With r²SCAN+rVV10, we obtain for MgInBi2 intermetallic (space group P4/mmm) an imaginary part of the dielectric constant due to interband transitions at 3 eV of 15 and an imaginary part of the dielectric constant due to interband transitions at 5 eV of 3.8.
With DFT-r2SCAN, we obtain for La2ScIr4Sb3 (space group P-4m2) an imaginary part of the dielectric constant due to interband transitions at 0.5 eV of 40, an imaginary part of the dielectric constant due to interband transitions at 0.75 eV of 30, an imaginary part of the dielectric constant due to interband transitions at 1 eV of 19, an imaginary part of the dielectric constant due to interband transitions at 1.25 eV of 13, an imaginary part of the dielectric constant due to interband transitions at 1.5 eV of 15 and an imaginary part of the dielectric constant due to interband transitions at 2 eV of 13.
Calculations on YPd3Zn2 intermetallic (space group P6/mmm) with DFT-r2SCAN yield an imaginary part of the dielectric constant due to interband transitions at 3 eV of 6.9 and an imaginary part of the dielectric constant due to interband transitions at 5 eV of 5.3.
Calculations on Cu8Ga2Al intermetallic (space group C2/m) with DFT-r2SCAN yield an imaginary part of the dielectric constant due to interband transitions at 3 eV of 11 and an imaginary part of the dielectric constant due to interband transitions at 5 eV of 7.3.
Calculations on Ca2AuBi (space group P4/mmm) with r²SCAN+rVV10 yield an imaginary part of the dielectric constant due to interband transitions at 0.5 eV of 31, an imaginary part of the dielectric constant due to interband transitions at 0.75 eV of 14, an imaginary part of the dielectric constant due to interband transitions at 1 eV of 6.4, an imaginary part of the dielectric constant due to interband transitions at 1.25 eV of 4.3, an imaginary part of the dielectric constant due to interband transitions at 1.5 eV of 5.0 and an imaginary part of the dielectric constant due to interband transitions at 2 eV of 12.
Calculations on Ba5GeBr5 (space group C2/m) with r²SCAN+rVV10 yield an imaginary part of the dielectric constant due to interband transitions at 0.5 eV of 2.6, an imaginary part of the dielectric constant due to interband transitions at 0.75 eV of 1.7, an imaginary part of the dielectric constant due to interband transitions at 1 eV of 1.9, an imaginary part of the dielectric constant due to interband transitions at 1.25 eV of 3.1, an imaginary part of the dielectric constant due to interband transitions at 1.5 eV of 3.7 and an imaginary part of the dielectric constant due to interband transitions at 2 eV of 3.1.
Calculations on ThV2Al20 intermetallic (space group Fd-3m) with DFT-r2SCAN yield an imaginary part of the dielectric constant due to interband transitions at 3 eV of 20 and an imaginary part of the dielectric constant due to interband transitions at 5 eV of 9.0.
Calculations on Pd8Sn2Bi intermetallic (space group C2/m) with DFT-r2SCAN yield an imaginary part of the dielectric constant due to interband transitions at 0.5 eV of 74, an imaginary part of the dielectric constant due to interband transitions at 0.75 eV of 39, an imaginary part of the dielectric constant due to interband transitions at 1 eV of 31, an imaginary part of the dielectric constant due to interband transitions at 1.25 eV of 22, an imaginary part of the dielectric constant due to interband transitions at 1.5 eV of 18 and an imaginary part of the dielectric constant due to interband transitions at 2 eV of 14.
With DFT-r2SCAN, we obtain for Ba3Pt7Au2 (space group R-3m) an imaginary part of the dielectric constant due to interband transitions at 3 eV of 12 and an imaginary part of the dielectric constant due to interband transitions at 5 eV of 6.4.
Calculations on Sc2V4Si3C3 (space group C2/c) with DFT-r2SCAN yield an imaginary part of the dielectric constant due to interband transitions at 0.5 eV of 93, an imaginary part of the dielectric constant due to interband transitions at 0.75 eV of 57, an imaginary part of the dielectric constant due to interband transitions at 1 eV of 38, an imaginary part of the dielectric constant due to interband transitions at 1.25 eV of 27, an imaginary part of the dielectric constant due to interband transitions at 1.5 eV of 23 and an imaginary part of the dielectric constant due to interband transitions at 2 eV of 17.
With DFT-r2SCAN, we obtain for LaPd12 intermetallic (space group I4/mmm) an imaginary part of the dielectric constant due to interband transitions at 0.5 eV of 107, an imaginary part of the dielectric constant due to interband transitions at 0.75 eV of 65, an imaginary part of the dielectric constant due to interband transitions at 1 eV of 39, an imaginary part of the dielectric constant due to interband transitions at 1.25 eV of 32, an imaginary part of the dielectric constant due to interband transitions at 1.5 eV of 28 and an imaginary part of the dielectric constant due to interband transitions at 2 eV of 19.
Calculations on Tc2Al (space group I4/mmm) with DFT-r2SCAN yield an imaginary part of the dielectric constant due to interband transitions at 0.5 eV of 4.7, an imaginary part of the dielectric constant due to interband transitions at 0.75 eV of 7.3, an imaginary part of the dielectric constant due to interband transitions at 1 eV of 12, an imaginary part of the dielectric constant due to interband transitions at 1.25 eV of 15, an imaginary part of the dielectric constant due to interband transitions at 1.5 eV of 21 and an imaginary part of the dielectric constant due to interband transitions at 2 eV of 29.
Calculations on Ca2Rh2ZnAl intermetallic (space group Ibam) with DFT-r2SCAN yield an imaginary part of the dielectric constant due to interband transitions at 0.5 eV of 32, an imaginary part of the dielectric constant due to interband transitions at 0.75 eV of 53, an imaginary part of the dielectric constant due to interband transitions at 1 eV of 52, an imaginary part of the dielectric constant due to interband transitions at 1.25 eV of 31, an imaginary part of the dielectric constant due to interband transitions at 1.5 eV of 21 and an imaginary part of the dielectric constant due to interband transitions at 2 eV of 14.
With r²SCAN+rVV10, we obtain for silver gold tin selenide (AgAuSn2Se4) (space group Fmm2) an imaginary part of the dielectric constant due to interband transitions at 3 eV of 7.3 and an imaginary part of the dielectric constant due to interband transitions at 5 eV of 8.0.
Calculations on scandium palladium silicide (Sc2Pd2Si3) (space group Cmcm) with DFT-r2SCAN yield an imaginary part of the dielectric constant due to interband transitions at 3 eV of 13 and an imaginary part of the dielectric constant due to interband transitions at 5 eV of 9.2.
With DFT-r2SCAN, we obtain for Hf2S3 (space group R-3) an imaginary part of the dielectric constant due to interband transitions at 3 eV of 2.6 and an imaginary part of the dielectric constant due to interband transitions at 5 eV of 5.7.
Calculations on VIr (space group Cmcm) with DFT-r2SCAN yield an imaginary part of the dielectric constant due to interband transitions at 3 eV of 35 and an imaginary part of the dielectric constant due to interband transitions at 5 eV of 12.
With DFT-r2SCAN, we obtain for scandium manganese silicide (Sc2MnSi2) (space group P4/mbm) an imaginary part of the dielectric constant due to interband transitions at 0.5 eV of 60, an imaginary part of the dielectric constant due to interband transitions at 0.75 eV of 36, an imaginary part of the dielectric constant due to interband transitions at 1 eV of 29, an imaginary part of the dielectric constant due to interband transitions at 1.25 eV of 24, an imaginary part of the dielectric constant due to interband transitions at 1.5 eV of 17 and an imaginary part of the dielectric constant due to interband transitions at 2 eV of 14.
With DFT-r2SCAN, we obtain for PtAg2Au intermetallic (space group C2/m) an imaginary part of the dielectric constant due to interband transitions at 0.5 eV of 30, an imaginary part of the dielectric constant due to interband transitions at 0.75 eV of 17, an imaginary part of the dielectric constant due to interband transitions at 1 eV of 12, an imaginary part of the dielectric constant due to interband transitions at 1.25 eV of 14, an imaginary part of the dielectric constant due to interband transitions at 1.5 eV of 18 and an imaginary part of the dielectric constant due to interband transitions at 2 eV of 13.
With DFT-r2SCAN, we obtain for Ag2Au intermetallic (space group I4/mmm) an imaginary part of the dielectric constant due to interband transitions at 3 eV of 3.6 and an imaginary part of the dielectric constant due to interband transitions at 5 eV of 4.2.
With DFT-r2SCAN, we obtain for Ca3ScZn4 intermetallic (space group P4/mmm) an imaginary part of the dielectric constant due to interband transitions at 3 eV of 7.8 and an imaginary part of the dielectric constant due to interband transitions at 5 eV of 4.5.
With DFT-r2SCAN, we obtain for ZrTiRh6 intermetallic (space group P63/mmc) an imaginary part of the dielectric constant due to interband transitions at 3 eV of 27 and an imaginary part of the dielectric constant due to interband transitions at 5 eV of 9.5.
With DFT-r2SCAN, we obtain for Mo2Zn9Ga3 intermetallic (space group P-3m1) an imaginary part of the dielectric constant due to interband transitions at 0.5 eV of 32, an imaginary part of the dielectric constant due to interband transitions at 0.75 eV of 13, an imaginary part of the dielectric constant due to interband transitions at 1 eV of 7.2, an imaginary part of the dielectric constant due to interband transitions at 1.25 eV of 7.1, an imaginary part of the dielectric constant due to interband transitions at 1.5 eV of 11 and an imaginary part of the dielectric constant due to interband transitions at 2 eV of 10.
Calculations on V2Ru5Rh intermetallic (space group I4/mmm) with DFT-r2SCAN yield an imaginary part of the dielectric constant due to interband transitions at 3 eV of 26 and an imaginary part of the dielectric constant due to interband transitions at 5 eV of 7.7.
With DFT-r2SCAN, we obtain for Zr3As2P (space group Immm) an imaginary part of the dielectric constant due to interband transitions at 3 eV of 12 and an imaginary part of the dielectric constant due to interband transitions at 5 eV of 11.
Calculations on yttrium zinc telluride (Y5ZnTe4) (space group I4/m) with r²SCAN+rVV10 yield an imaginary part of the dielectric constant due to interband transitions at 3 eV of 5.9 and an imaginary part of the dielectric constant due to interband transitions at 5 eV of 7.6.
Calculations on V5CP2 (space group Pbam) with DFT-r2SCAN yield an imaginary part of the dielectric constant due to interband transitions at 3 eV of 15 and an imaginary part of the dielectric constant due to interband transitions at 5 eV of 11.
With DFT-r2SCAN, we obtain for ruthenium vanadium germanide (Ru2VGe) (space group P4/mmm) an imaginary part of the dielectric constant due to interband transitions at 0.5 eV of 7.4, an imaginary part of the dielectric constant due to interband transitions at 0.75 eV of 13, an imaginary part of the dielectric constant due to interband transitions at 1 eV of 24, an imaginary part of the dielectric constant due to interband transitions at 1.25 eV of 35, an imaginary part of the dielectric constant due to interband transitions at 1.5 eV of 31 and an imaginary part of the dielectric constant due to interband transitions at 2 eV of 32.
With DFT-r2SCAN, we obtain for lanthanum rhodium hydride (LaRhH2) (space group P4/mmm) an imaginary part of the dielectric constant due to interband transitions at 0.5 eV of 22, an imaginary part of the dielectric constant due to interband transitions at 0.75 eV of 9.5, an imaginary part of the dielectric constant due to interband transitions at 1 eV of 5.5, an imaginary part of the dielectric constant due to interband transitions at 1.25 eV of 6.9, an imaginary part of the dielectric constant due to interband transitions at 1.5 eV of 8.6 and an imaginary part of the dielectric constant due to interband transitions at 2 eV of 10.
With DFT-r2SCAN, we obtain for NbCo4Ir intermetallic (space group F-43m) an imaginary part of the dielectric constant due to interband transitions at 0.5 eV of 110, an imaginary part of the dielectric constant due to interband transitions at 0.75 eV of 85, an imaginary part of the dielectric constant due to interband transitions at 1 eV of 63, an imaginary part of the dielectric constant due to interband transitions at 1.25 eV of 40, an imaginary part of the dielectric constant due to interband transitions at 1.5 eV of 37 and an imaginary part of the dielectric constant due to interband transitions at 2 eV of 25.
Calculations on NdTl (space group Pm-3m) with DFT-r2SCAN yield an imaginary part of the dielectric constant due to interband transitions at 3 eV of 10 and an imaginary part of the dielectric constant due to interband transitions at 5 eV of 10.
Calculations on copper magnesium aluminum sulfide (Cu2MgAlS4) (space group I-42m) with DFT-r2SCAN yield an imaginary part of the dielectric constant due to interband transitions at 0.5 eV of 12, an imaginary part of the dielectric constant due to interband transitions at 0.75 eV of 5.7, an imaginary part of the dielectric constant due to interband transitions at 1 eV of 1.3, an imaginary part of the dielectric constant due to interband transitions at 1.25 eV of 0.54, an imaginary part of the dielectric constant due to interband transitions at 1.5 eV of 0.52 and an imaginary part of the dielectric constant due to interband transitions at 2 eV of 1.2.